{"formula": "monoclinic Ba₅Bi₂O₂", "sg": "C2/m, #12", "xc": "r²SCAN+SOC", "remark": "The undoped crystal's own electrons and holes change the coefficient by 10 μV/K or more up to 10¹⁹ per cm³ at 900 K, and the second set's often at heavier doping and lower temperature too. Those values hang on the gap, and on giving electrons and holes the same relaxation time. r2SCAN usually makes a gap too narrow. HSE06 gives these bands a gap of 1.11 eV", "thermopower S (undoped, best-conducting direction, 600 K) [μV K⁻¹]": -220, "thermopower S (undoped, best-conducting direction, 900 K) [μV K⁻¹]": -240, "thermoelectric power of the undoped crystal along its second-best conducting axis at 600 K [μV K⁻¹]": -331, "thermoelectric power of the undoped crystal along its second-best conducting axis at 900 K [μV K⁻¹]": -245, "S (undoped, third-best conducting axis, 600 K) [μV K⁻¹]": -16, "S (undoped, third-best conducting axis, 900 K) [μV K⁻¹]": -237}
{"formula": "Ruddlesden–Popper Sr3Ti2O7", "sg": "I4/mmm", "xc": "revPBE+D3", "computed direct band gap [eV]": 2.23}
{"formula": "amorphous Ti33Pb28Nb20Si19 oxide", "xc": "r²SCAN+rVV10", "remark": "a learned potential made the glass; the cells have voids; this method failed its lab check; its conductivities tend to be low", "AF thermal conductivity at 300 K [W/(m·K)]": 0.634, "thermal diffusivity κ/(ρc) at 300 K [mm²/s]": 0.311}
{"formula": "Ti3P-type Nb₃Si", "xc": "r2SCAN meta-GGA", "abs. cross section per particle volume (small sphere in water, 400–700 nm) [μm²/μm³]": 12, "abs. cross section per particle volume (small sphere in water, 700–1350 nm) [μm²/μm³]": 4.0}
{"formula": "orthorhombic RhPtAuIn", "sg": "Pmmm, #47", "xc": "r2SCAN meta-GGA", "closest Pt–Au contact distance [Å]": 2.80, "closest Rh–In contact distance [Å]": 2.80}
{"formula": "Sc3RhSi3", "sg": "C2/m", "xc": "r2SCAN meta-GGA", "imaginary part of the dielectric constant due to interband transitions at 3 eV": 14, "imaginary part of the dielectric constant due to interband transitions at 5 eV": 10}
{"formula": "orthorhombic AgBiSCl₂", "sg": "Cmcm, #63", "xc": "r2SCAN meta-GGA", "dE_g/dP [meV/GPa]": 27.7, "computed band-gap deformation potential dE_g/d ln V [eV]": -1.08, "computed direct band gap deformation potential ∂Eg,dir/∂ln V [eV]": -1.08, "bulk modulus [GPa]": 39.1}
{"formula": "trigonal Cs₃TlCd₂Br₈", "sg": "P3̄m1, #164", "xc": "r²SCAN+rVV10", "Vzz at the Tl nucleus [×10²¹ V/m²]": -6.35, "asymmetry parameter of the electric field gradient at Tl": 0.00, "Vzz at the Cd nucleus [×10²¹ V/m²]": -7.48, "asymmetry parameter of the electric field gradient at Cd": 0.00}
{"formula": "tetragonal FeIr₆Ga", "sg": "P4/mmm, #123", "xc": "r2SCAN meta-GGA", "Fe spin moment magnitude (with SOC) [Bohr magnetons]": 3.19, "net spin magnetisation including spin-orbit coupling [μB per formula unit]": 3.66}
{"formula": "orthorhombic ZnSiN₂", "sg": "Pna2₁, #33", "case": "electrons", "xc": "HSE06+SOC", "maximum PF/τ at 300 K [×10¹⁰ W/(m K² s)]": 2.4, "maximum PF/τ at 600 K [×10¹⁰ W/(m K² s)]": 6.7, "maximum PF/τ at 900 K [×10¹⁰ W/(m K² s)]": 12}
{"formula": "orthorhombic SrCu₂Ga₃", "sg": "Cmcm, #63", "xc": "r2SCAN meta-GGA", "mean atoms-in-molecules (AIM) charge on Sr [e]": 1.33, "mean atoms-in-molecules (AIM) charge on Cu [e]": -0.30, "mean atoms-in-molecules (AIM) charge on Ga [e]": -0.24}
{"formula": "tetragonal ErW(CN)₈·4H₂O", "sg": "P4/nmm, #129", "xc": "r²SCAN+rVV10", "atomic volume [Å3/atom]": 13.8}
{"formula": "trigonal RbAgSnCl₆", "sg": "P3̄1c, #163", "xc": "r²SCAN+rVV10", "atomic volume [Å3/atom]": 30.7}
{"formula": "trigonal LaGaTeO₆", "sg": "P3̄1c, #163", "case": "electrons", "xc": "r²SCAN+SOC", "absolute Seebeck coefficient S(T = 900 K) at doping level N = 1e+18 cm⁻³ [μV K⁻¹]": -577, "absolute Seebeck coefficient S(T = 900 K) at doping level N = 1e+19 cm⁻³ [μV K⁻¹]": -380, "absolute Seebeck coefficient S(T = 900 K) at doping level N = 1e+20 cm⁻³ [μV K⁻¹]": -194, "absolute Seebeck coefficient S(T = 900 K) at doping level N = 1e+21 cm⁻³ [μV K⁻¹]": -62}
{"formula": "triclinic Ca₂(Se₂O₅)(SeO₃)", "sg": "P1̄, #2", "case": "La_Ca center, Wyck. 2i, x/a = 0.26, y/b = 0.54, z/c = 0.65", "xc": "HSE06 hybrid DFT", "(+/−) thermodynamic transition level above the valence band edge [eV]": 3.23, "(+/−) thermodynamic transition level below the conduction band edge [eV]": 1.69}
{"formula": "monoclinic BiMnO₄", "sg": "P2/c, #13", "xc": "r²SCAN+U", "formation energy per atom [eV atom⁻¹]": -1.45}
{"formula": "rhombohedral Sc₄IrCoAu₂", "sg": "R3̄m, #166", "xc": "MACE-MPA-0 (machine-learned potential)", "bulk modulus [GPa]": 112}
{"formula": "monoclinic Y₂O₂(O₂)", "sg": "C2/m, #12", "xc": "derived from HSE06, and from the study of self-trapping (r²SCAN, with the carrier's self-interaction removed), with any spin-orbit correction", "computed band gap (including any spin-orbit correction) minus the self-trapped hole level depth [eV]": 3.66}
{"formula": "hexagonal MgPbSSe (112̄0)", "sg": "P6̄m2, #187", "case": "slab thickness = 4.0 Å", "xc": "HISS", "E_vac − E_CBM [eV]": 3.08}
{"formula": "BiNbO4", "sg": "P-1", "xc": "r2SCAN meta-GGA", "Fröhlich α (electrons)": 2.61, "polaronic binding energy of a conduction electron [meV]": 179, "Fröhlich coupling constant α for holes": 3.30, "hole polaron binding energy [meV]": 231, "average longitudinal optical (LO) phonon energy [meV]": 66}
{"formula": "monoclinic LaGeS₃", "sg": "P2₁/c, #14", "xc": "r²SCAN+rVV10, without spin-orbit coupling, over all directions", "electron effective mass [m_0]": 1.22}
{"formula": "cubic InTa₄Se₄S₄", "sg": "F4̄3m, #216", "xc": "r2SCAN meta-GGA", "asymmetry parameter of the electric field gradient at Se": 0.00, "Vzz at the S nucleus [×10²¹ V/m²]": -0.53, "asymmetry parameter of the electric field gradient at S": 0.00, "modulus of the sulfur nuclear quadrupole coupling e²Qq/h [MHz]": 0.890, "position of the highest-frequency peak in the sulfur NQR spectrum [MHz]": 0.445}
{"formula": "monoclinic C₁₂H₁₀N₂PtS₂", "sg": "C2/c, #15", "xc": "r²SCAN+rVV10", "modulus of the sulfur nuclear quadrupole coupling e²Qq/h [MHz]": 25.5, "position of the highest-frequency peak in the sulfur NQR spectrum [MHz]": 13.4}
{"formula": "orthorhombic KTiTaO₅", "sg": "Pnma, #62", "xc": "r2SCAN meta-GGA", "O 2p electron count per atom (filled states)": 4.9, "oxygen 2p band centre (filled states only, valence band top at zero) [eV]": -1.91}